## delafossite CoPdO₂ [R3̄m]
r2SCAN+U results
volume of the unit cell (hexagonal axes, Z = 3): 123.1 Å³
volume per atom: 10.26 Å³

## monoclinic Ca1 Li1 Mg1 N3 Si1 [C2/m]
PET-MAD-S 1.6 (machine-learned potential) results
volume of the unit cell: 324.2 Å³
number of atoms in the cell: 28